{"formula": "SrCaCrNbO6", "sg": "Pc", "xc": "r2SCAN+U", "total magnetic moment per atom [Bohr magnetons per atom]": 0.00}
{"formula": "NiPtSn2", "sg": "P-3m1", "xc": "r2SCAN meta-GGA", "Vzz at the Ni nucleus [×10²¹ V/m²]": -2.88, "asymmetry parameter η of the Ni EFG tensor": 0.00, "magnitude of the Ni quadrupole coupling constant [MHz]": 11.3, "maximum nickel nuclear quadrupole resonance (NQR) frequency [MHz]": 5.64, "Vzz at the Sn nucleus [×10²¹ V/m²]": 7.83, "asymmetry parameter η of the Sn EFG tensor": 0.00}